Compound & Functional & Site moments without 4f moments (Pr) [μB] \\
\hline
B2 HgPr & r²SCAN & 0.23 \\